Calculated properties

Calculations on Ni1 Se1 Sn1 (#198) with hybrid DFT (HSE06) yield a calculated energy gap including spin-orbit interaction of 0.00 eV.